Simulation summary

compound & space group & method & result \\
\hline
Mn3O4(OH)2 & Cm & r2SCAN+U & volume of the unit cell 192.1 Å³; number of atoms in the cell 22 \\
Sc2CrMo2O12 & Fmm2 & r2SCAN+rVV10 & volume of the unit cell (68 atoms) 948.6 Å³ \\
Zn$_{7}$CaS$_{5}$Se$_{3}$ & No. 156 & r2SCAN+rVV10 & volume of the unit cell (Z = 1) 345.5 Å³ \\
Bi$_{2}$SrTe$_{4}$ & No. 62 & r2SCAN meta-GGA & volume of the unit cell 1018 Å³; number of formula units Z 4 \\
Co$_{3}$Ni$_{7}$Li$_{10}$O$_{20}$ & No. 12 & r2SCAN+U & volume of the unit cell (80 atoms) 660.8 Å³ \\
In$_{3}$NP$_{2}$ & No. 156 & HSE06 hybrid DFT & volume of the unit cell 264.4 Å³; number of formula units Z 2; volume per atom 22.03 Å³ \\
YSe$_{2}$ & No. 136 & MACE-MPA-0 (machine-learned potential) & volume of the unit cell (6 atoms) 190.5 Å³; volume per atom 31.75 Å³ \\
Hg5S4Se & I-4 & DFT (PBEsol) & volume of the unit cell 520.2 Å³; number of formula units Z 2; volume per atom 26.01 Å³ \\
NbV & No. 129 & MACE-MPA-0 (machine-learned potential) & volume of the unit cell 63.02 Å³; number of formula units Z 2 \\
ScGaO3 & R-3 & DFT (PBE) & volume of the unit cell (hexagonal axes) 329.2 Å³; number of formula units Z 6 \\
TiTa$_{3}$Nb$_{4}$Si$_{4}$ & No. 12 & r2SCAN+SOC & volume of the unit cell 394.7 Å³; number of atoms in the cell 24 \\
1T-PtS$_{2}$ & No. 164 & HSE06+D3(BJ) & volume of the unit cell 50.91 Å³; number of formula units Z 1 \\